Simulation summary

Compound  Symmetry  Case  Functional  Remark  Formation energy with Fermi level in mid gap [eV]
CaAl2SiO6  Cc  O vacancy, site 4a at 0.37 0.22 0.08, in the growth that favours it most  r²SCAN with HSE06 band edges  further charges may be stable  0.66
AgBiP$_2$S$_6$  No. 2  phosphorus vacancy defect, Wyckoff 2i, x = 0.06, y = 0.39, z = 0.93, growth conditions giving the defect its lowest formation energy  r²SCAN+rVV10 with HSE06 band edges  further charges may be stable  1.25